Simulation summary

Formula, Symmetry, Functional, Remark, Result
MoRu2Si, P4/mmm, DFT-r2SCAN, -, density of states within about 0.4 eV of the Fermi level 0.554 states/eV per atom
VNi4Ga, P-1, DFT-PBEsol, doubtful: it relaxed to a cell whose proportions differ from the given one's by over 8%, density of states within about 0.4 eV of the Fermi level 0.860 states/eV per atom; shear modulus (Hill average) 80.09 GPa; Young's modulus (Hill average) 213.6 GPa; Poisson's ratio (Hill average) 0.334; longitudinal speed of sound in a polycrystal 6.031 km/s; transverse speed of sound in a polycrystal 3.014 km/s